According to r²SCAN, SrNiGe3 (I4mm, tetragonal) has a phonon energy below which half of the resistivity at 77 K lies of 14 meV.

According to r²SCAN, SrRh2SnAs (P4/nmm, tetragonal) has a shear modulus of 38.3 GPa, a Young's modulus of 103 GPa, a Poisson ratio of 0.35, a density of 8.06 g/cm³, a hydrostatic bulk modulus of 111 GPa and a universal anisotropy index of 0.36.

At the r²SCAN level, KSr5Ti4V2N12 (P4mm, tetragonal) shows a formation energy of -1.4 eV per atom.

According to HSE, LiScTe2 (R-3m) has a calculated band gap of 1.2 eV.

At the r²SCAN level, V5Rh6Ga (Immm, orthorhombic) shows a magnetic moment of 0.0 μB per atom.

At the r²SCAN level, Co7Ni2 (P-31m, trigonal) shows a shear modulus of 99.1 GPa, a Young's modulus of 258 GPa, a Poisson ratio of 0.30, a density of 9.15 g/cm³, a hydrostatic bulk modulus of 217 GPa and a universal anisotropy index of 1.5.

At the r²SCAN+U level, PaNbVO6 (P-31c) shows a field gradient Vzz (Nb) of 0.25 ×10²¹ V/m², a field gradient's asymmetry (Nb) of 0.00, a quadrupole coupling size (Nb) of 1.96 MHz, a highest NQR line (Nb) of 0.326 MHz, a field gradient Vzz (V) of -0.014 ×10²¹ V/m² and a field gradient's asymmetry (V) of 0.00.

According to r²SCAN+rVV10, SrAu3Sb2 (P-1, triclinic) has a field gradient Vzz (Sr) of -1.71 ×10²¹ V/m², a field gradient's asymmetry (Sr) of 0.35, a quadrupole coupling size (Sr) of 12.6 MHz and a highest NQR line (Sr) of 2.08 MHz.

At the r²SCAN+rVV10 level, gamma-selenium(IV) oxide (100) shows a surface energy of 0.6 J/m².

According to r²SCAN, cubic titanium trialuminide (+0.75% (001) biaxial strain) has a density of states within about 0.2 eV of the Fermi level of 0.556 states/eV per atom, a mean Fermi velocity of 5.376 10⁵ m/s, an energy relative to the unstrained cell of 1.184 meV/atom and a mean in-plane stress, positive in tension of 1.751 GPa.

According to GGA-PBEsol, HfTiSi (P4/nmm) (+2.4% uniaxial strain along [110], other dimensions held) (remark: without LO-TO splitting) has a highest zone-center phonon of 357 cm⁻¹.

At the r²SCAN with HSE06 band edges level, Al on S's site in chalcopyrite CuAlS2 (I-42d) shows a zero phonon line (electron capture at charge +1) of 1.67 eV, a relaxation energy (electron capture at charge +1) of 0.23 eV, a mean phonon energy (electron capture at charge +1) of 34 meV, a lower bound on the Huang Rhys factor (electron capture at charge +1) of 6.7, a classical barrier to nonradiative capture (electron capture at charge +1) of 2.26 eV and an emission peak if radiative (electron capture at charge +1) of 1.44 eV.

At the HSE level, ordered Ba0.375Sr0.625MoO3 (P222, orthorhombic) shows a sizes of the largest moments within atomic spheres (Mo) of 0.95 μB.

At the r²SCAN+rVV10 level, CdSc2S4 (Fd-3m, cubic) shows a volume of 22 Å³ per atom.

At the HISS level, ordered MgTe0.25Se0.75 (Pm-3m, cubic) (-2% (111) biaxial strain) shows a lowest optical phonon at the zone centre (negative if imaginary) of 61.95 cm⁻¹.

At the r²SCAN+rVV10 level, C26H31N3O6 (P1) shows an electron effective mass of 18.00 electron masses.

According to r²SCAN+rVV10, Cs6K3GaSb4 (P63/mmc) has an electron density of states mass of 0.99 m_e, an effective density of conduction states at 300 K of 2.5e+19 per cm³, a distance to the next conduction band of 0.00 eV, a hole mass of 1.7 m_e, a hole density of states mass of 1.5 m_e and an effective density of valence states at 300 K of 4.7e+19 per cm³.

According to r²SCAN, FeNi2GaN (P4/mmm) has a field gradient Vzz (Ga) of 2.35 ×10²¹ V/m², a field gradient's asymmetry (Ga) of 0.00, a quadrupole coupling size (Ga) of 9.71 MHz, a highest NQR line (Ga) of 4.86 MHz, a field gradient Vzz (N) of -1.09 ×10²¹ V/m² and a field gradient's asymmetry (N) of 0.00.

According to r²SCAN+rVV10, C13H8AuN3S2 (C2, monoclinic) has an energy above hull of 286 meV/atom, a cohesive energy of 5.18 eV/atom, a density of 2.42 g/cm³ and a formation energy with spin-orbit coupling of 0.120 eV/atom.

According to GGA-PBEsol, YAuC2 (Amm2, orthorhombic) (remark: doubtful: it relaxed to a cell whose proportions differ from the given one's by over 8%) has a lowest optical phonon at the zone centre (negative if imaginary) of -252.9 cm⁻¹.

According to HSE, Hf incorporated on the Y sublattice (HfY) (13-fold site) in Y4Rh3Au (P4/mmm, tetragonal) (sublattice concentration 1/16) has a density of states within about 0.4 eV of the Fermi level of 0.439 states/eV per atom.

At the r²SCAN level, Mg5InAl (C2/c, monoclinic) shows a mean Bader charge (Mg) of 1.22 e, a mean Bader charge (In) of -2.86 e and a mean Bader charge (Al) of -3.25 e.

According to GGA-PBEsol, Y2Ni4ZnAs3 (P-4m2, tetragonal) has a density of states within about 0.4 eV of the Fermi level of 0.552 states/eV per atom.

According to r²SCAN+D3(BJ), PtCl3I (C2/m, monoclinic) (remark: doubtful) has a mean electronic relative permittivity of 7.416 and a long-wavelength refractive index (mean over directions) of 2.723.